Computed values

Crystal  Space group  Theory  Remark  Result
ZnBe2Te3  Cc  r2SCAN  signs depend on the cell's orientation  Pockels tensor component r33 -1.31 pm/V; Pockels tensor component r21 -0.95 pm/V; Pockels tensor component r62 -0.91 pm/V; Pockels tensor component r11 0.91 pm/V; Pockels tensor component r51 0.67 pm/V; Pockels tensor component r23 0.65 pm/V
La3YSc4O12  Pm  r2SCAN  signs depend on the cell's orientation  Pockels tensor component r62 0.58 pm/V; Pockels tensor component r33 0.52 pm/V; Pockels tensor component r11 -0.44 pm/V; Pockels tensor component r23 -0.37 pm/V; Pockels tensor component r42 0.35 pm/V; Pockels tensor component r13 -0.24 pm/V
GaSb3(PO4)6  R3  r2SCAN  signs depend on the cell's orientation  Pockels tensor component r33 -0.15 pm/V; Pockels tensor component r22 0.13 pm/V; Pockels tensor component r51 -0.10 pm/V; Pockels tensor component r11 -0.07 pm/V; Pockels tensor component r13 0.04 pm/V; Pockels tensor component r41 -0.03 pm/V
BaSrPdO3  Imm2  r2SCAN  signs depend on the cell's orientation  Pockels tensor component r23 5.87 pm/V; Pockels tensor component r33 1.36 pm/V; Pockels tensor component r42 1.28 pm/V; Pockels tensor component r51 0.04 pm/V; Pockels tensor component r13 0.04 pm/V
Mg3Al14O24  Cm  r2SCAN  signs depend on the cell's orientation  Pockels tensor component r62 0.04 pm/V; Pockels tensor component r23 -0.03 pm/V; Pockels tensor component r21 0.02 pm/V; Pockels tensor component r51 0.00 pm/V
Zn(NH3)CO3  Pna21  r2SCAN and r2SCAN+rVV10  signs depend on the cell's orientation  Pockels tensor component r42 -2.09 pm/V; Pockels tensor component r33 -1.87 pm/V; Pockels tensor component r23 -0.98 pm/V; Pockels tensor component r13 0.47 pm/V; Pockels tensor component r51 -0.03 pm/V
Zn2SeS  R3m  r2SCAN  signs depend on the cell's orientation  Pockels tensor component r33 -2.45 pm/V; Pockels tensor component r22 1.72 pm/V; Pockels tensor component r51 1.18 pm/V; Pockels tensor component r13 1.18 pm/V
melilite-type Ca2ZnSi2O7  -  r2SCAN  signs depend on the cell's orientation  Pockels tensor component r41 0.55 pm/V; Pockels tensor component r63 0.16 pm/V